When cubic CoCr2 (No. 227) is calculated with PET-OMat-S (machine-learned potential), the unit cell volume (Z = 8) is 276.5 Å³ and the volume per atom is 11.52 Å³. We ran DFT (r2SCAN) on trigonal CuSiW (No. 164) and found that its volume of the unit cell is 82.98 Å³ and its number of formula units Z is 2. When trigonal Mg5O15Ta4 (No. 165) is calculated with DFT (r2SCAN), the cell volume V (Z = 2) is 532.8 Å³. We ran DFT (r2SCAN) on rhombohedral AlBN2 (No. 160) and found that its conventional cell volume (hexagonal axes) is 98.43 Å³, its number of atoms in the cell is 12 and its volume per atom is 8.203 Å³. We ran optB86b-vdW on hemimorphite (Zn4Si2O7(OH)2·H2O) and found that its cell volume V (40 atoms) is 465.6 Å³. We ran r2SCAN+rVV10 on monoclinic Au4NiS3 (No. 3) and found that its unit cell volume is 156.4 Å³ and its number of atoms in the cell is 8. When monoclinic Cu2HgS2SeSnTe (No. 8) is calculated with DFT-PBEsol, the cell volume is 378.3 Å³, the number of atoms in the cell is 16 and the volume per atom is 23.65 Å³. We ran MACE-MPA-0 (machine-learned potential) on ScBi2AlO6 (R3) (remark: doubtful: it relaxed to a cell whose proportions differ from the given one's by over 8%) and found that its cell volume (hexagonal axes, Z = 3) is 529.9 Å³ and its volume per atom is 17.66 Å³. When tetragonal NiTa (No. 129) is calculated with DFT-PBEsol, the volume of the conventional unit cell (4 atoms) is 56.28 Å³. We ran hybrid DFT (HSE06) on Zr4BN3 (Pm-3m) and found that its unit cell volume (Z = 1) is 99.53 Å³ and its volume per atom is 12.44 Å³. When RuPt (P4/mmm) is calculated with vdW-DF-cx, the unit cell volume is 28.64 Å³ and the number of formula units Z is 1. When monoclinic As4BiSb3Se4 (No. 8) is calculated with rev-vdW-DF2, the volume of the unit cell (Z = 2) is 648.2 Å³ and the volume per atom is 27.01 Å³. We ran hybrid DFT (HSE06) on monoclinic Ca2Ge2N6Sr3 (No. 15) and found that its volume of the conventional unit cell (Z = 4) is 852.8 Å³. We ran MS-PBEl on RhRu (Pm-3m) (remark: doubtful) and found that its conventional cell volume is 28.16 Å³ and its number of atoms in the cell is 2. We ran rVV10 on tetragonal GeN4Y2Zn (No. 121) and found that its cell volume V (Z = 2) is 246.2 Å³ and its volume per atom is 15.39 Å³. When hexagonal AgAuK2Te2 (No. 187) is calculated with N12, the volume of the unit cell is 190.6 Å³ and the number of atoms in the cell is 6.